Compound  Symmetry  Functional  Remark  Result
ordered Cd0.5Zn0.5Fe2O4  Pmmn  PBE+U  -  cell volume V (28 atoms) 333.5 Å³
SnRh2ZrSb2  P-4m2  r2SCAN+rVV10  -  cell volume V 505.2 Å³; number of atoms in the cell 24; volume per atom 21.05 Å³
PuYLi2O6  R-3  r2SCAN  -  cell volume V (hexagonal axes, 30 atoms) 371.7 Å³; volume per atom 12.39 Å³
CsPbI3  Cmcm  WC  -  cell volume V (Z = 4) 881.9 Å³
SrAu5  P6/mmm  PET-OMat-S (machine-learned potential)  -  cell volume V 131.5 Å³; number of atoms in the cell 6
CoMoO5P  C2/c  r2SCAN+U  -  cell volume V 377.3 Å³; number of formula units Z 4; volume per atom 11.79 Å³
AlCsTe2  C2/c  r2SCAN  -  cell volume V 2578 Å³; number of atoms in the cell 64; volume per atom 40.28 Å³
AlGa2As2Sb  Imm2  PBE  -  cell volume V 309.5 Å³; number of atoms in the cell 12
SnPdNiIn  P3m1  PBE  -  cell volume V 83.09 Å³; number of atoms in the cell 4
SnGa3NaP4  P3m1  HSE06  -  cell volume V 197.6 Å³; number of atoms in the cell 9
Cd4SnSiO8  P3m1  SevenNet-l3i5+D3(BJ) (machine-learned potential)  -  cell volume V 200.8 Å³; number of formula units Z 1; volume per atom 14.34 Å³
C4H7I2NTe2  Cc  PBEsol  -  cell volume V (Z = 4) 1062 Å³
NbCo2Pt  P4/mmm  r2SCAN+rVV10  -  cell volume V (4 atoms) 52.80 Å³
Ti4CaSrBa2O12  I4/mmm  rigid-ion Morse (force field)  -  cell volume V 491.3 Å³; number of formula units Z 2; volume per atom 12.28 Å³
InPb3O  Pm-3m  r2SCAN  -  cell volume V (5 atoms) 127.3 Å³
ScFBrI  R3m  vdW-DF-cx  -  cell volume V (hexagonal axes, Z = 3) 274.7 Å³
InGaPSb  P2221  PET-OMat-S+D3(BJ) (machine-learned potential)  -  cell volume V 216.8 Å³; number of formula units Z 2
Al2Li  I4/mmm  PBEsol  -  cell volume V (6 atoms) 98.46 Å³
Ag5Ca4Sr  P4/mmm  PBEsol  -  cell volume V 249.8 Å³; number of formula units Z 1; volume per atom 24.98 Å³
A15 GaV3  -  PBE+D3  -  cell volume V (8 atoms) 104.9 Å³; volume per atom 13.11 Å³
SrN2  Pa-3  PBE  -  cell volume V 209.2 Å³; number of atoms in the cell 12
Ga2YN3  C2/c  r2SCAN  -  cell volume V 273.6 Å³; number of formula units Z 4; volume per atom 11.40 Å³
MgCaRb2As2  P-4m2  HSE06  -  cell volume V (Z = 1) 191.0 Å³
Nb8SnBa7K8S32  Pm  HSEsol  -  cell volume V 1579 Å³; number of atoms in the cell 56
HgCd4Te2Se3  Cm  Stillinger-Weber (force field)  -  cell volume V 604.0 Å³; number of formula units Z 2; volume per atom 30.20 Å³
Mg2Pd5As  Pbam  r2SCAN  -  cell volume V 242.2 Å³; number of formula units Z 2; volume per atom 15.14 Å³
AuVNb  Cmmm  PET-OMat-S (machine-learned potential)  -  cell volume V (12 atoms) 197.1 Å³
Sn2RbKO3  R-3m  MACE-MPA-0+D3(BJ) (machine-learned potential)  -  cell volume V (hexagonal axes) 484.6 Å³; number of formula units Z 3; volume per atom 23.08 Å³
Sn2Pb3MgS6  P3m1  PBEsol  -  cell volume V (Z = 1) 284.0 Å³; volume per atom 23.66 Å³
HZn2PSe5  P-1  SevenNet-0 (machine-learned potential)  doubtful: it relaxed to a cell whose proportions differ from the given one's by over 8%  cell volume V 531.9 Å³; number of formula units Z 2
PbZnY  P6_3/mmc  PBEsol  -  cell volume V 279.5 Å³; number of formula units Z 4
B2 NiAl  Pm-3m  EAM (force field)  -  cell volume V 26.65 Å³; number of atoms in the cell 2